Computed values

- Mn2Pd4Au3 (C2/m): DFT (r2SCAN) Mn 3d partial density of states at the Fermi level per eV per Mn atom 0.14, Pd 4d partial density of states at the Fermi level per eV per Pd atom 0.18, Au 5d partial density of states at the Fermi level per eV per Au atom 0.063